Computed values

hybrid DFT (HSE06) run on KCuSc₂S₄ [Cmcm] finished: theoretical minimum vertical gap between the valence and conduction bands = 1.88 eV, theoretical E_g (with SOC) = 1.65 eV
DFT (r2SCAN) run on TiTa3Ge2C2 [P3m1] finished: 400–700 nm absorption cross section per volume of a sphere in water in the small-particle limit = 14 μm²/μm³, 700–1350 nm absorption cross section per volume of a sphere in water in the small-particle limit = 5.1 μm²/μm³
r2SCAN+rVV10 run on Fm-3m Pt(110) on F-43m BeTe(110) finished: shortest interatomic distance across the interface = 2.31 Å, interfacial dipole energy = 0.536 eV
r2SCAN with HSE06 band edges run on Ba₂NdSbO₆ [R-3], missing Sb atom (remark: further charges may be stable; 4f levels left out) finished: (+/3+) level relative to the valence band maximum = 1.67 eV, (+/3+) level's depth below the conduction band minimum = 4.06 eV, (-/+) level relative to the valence band maximum = 2.05 eV, (-/+) level's depth below the conduction band minimum = 3.67 eV, (3-/-) level relative to the valence band maximum = 2.48 eV, (3-/-) level's depth below the conduction band minimum = 3.24 eV
DFT (r2SCAN) run on Zr₁.₅Ti₀.₅S [Pnnm], chemically disordered alloy finished: formation energy = -1.21 eV atom⁻¹
r2SCAN with spin–orbit coupling run on MgSnTe₂ [R-3m] (remark: The undoped crystal's own electrons and holes change the coefficient by 10 μV/K or more up to 10¹⁹ per cm³ at 300 K, up to 10²⁰ at 600 K and up to 10²⁰ at 900 K, and the second set's often at heavier doping and lower temperature too. Those values, of which some even have their sign reversed, hang on the overlap, and on giving electrons and holes the same relaxation time. r2SCAN can close a real gap. HSE06 gives these bands no gap) finished: intrinsic Seebeck coefficient at 300 K with DOS scattering = 17 μV K⁻¹, intrinsic Seebeck coefficient at 600 K with DOS scattering = 27 μV K⁻¹, intrinsic Seebeck coefficient at 900 K with DOS scattering = 23 μV K⁻¹
sX-LDA run on (10-10) ScGaN₂ surface [R-3m], 4.5 Å film finished: surface electron affinity χ = 2.98 eV
r2SCAN and r2SCAN+rVV10 run on BaYSe₂F [P4/mmm] finished: electronic part of the relative permittivity (ε_el) = 5.06, ionic dielectric constant = 21.0, refractive index n = 2.25, optical anisotropy Δn = 0.317, reflectivity below the band gap = 0.148, high-frequency polarizability α_∞ = 18.4 Å³ per formula unit
DFT (r2SCAN) run on Zr₂ZnSb [P2₁/m] finished: absorptive part of the interband relative permittivity at 0.5 eV = 29, absorptive part of the interband relative permittivity at 0.75 eV = 27, absorptive part of the interband relative permittivity at 1 eV = 22, absorptive part of the interband relative permittivity at 1.25 eV = 21, absorptive part of the interband relative permittivity at 1.5 eV = 19, absorptive part of the interband relative permittivity at 2 eV = 15
r2SCAN+rVV10 run on SrMgSb₂ [I4/mmm] finished: DOS(E_F) = 0.19 per eV per atom
PBEsol+D3(BJ) run on HgSbAs [P3m1] finished: density of electronic states g(E) within roughly 0.2 eV on either side of the Fermi level = 0.301 states/eV per atom
r2SCAN with spin–orbit coupling run on BaNbF₆ [R-3m] finished: magnetic polarization J (spin only) = 0.06 T